Simulation summary

[r2SCAN+rVV10] sodium aluminum iodide (NaAlI4) (space group Pmn2_1): static relative permittivity = 5.5
[r2SCAN] Cd2GeSiO6 (space group R3), +2.4% uniaxial strain along [0001], other dimensions held: static relative permittivity = 13.3
[r2SCAN] corundum-type In2O3 (space group R-3c): static relative permittivity = 12.1
[PBE] InIrSe (space group Pmn2_1): static relative permittivity = 36.2
[r2SCAN+rVV10] Br2Hg3Te2 (space group I2_13): static relative permittivity = 18.5
[r2SCAN] LiInW2O8 (space group C2/c): static relative permittivity = 14.7
[r2SCAN+rVV10] Ga2S6SiSr (space group P1): static relative permittivity = 14.0
[PBE] orthorhombic ZnSiN2 (space group Pna21), +1% biaxial strain in the (010) plane: static relative permittivity = 10.3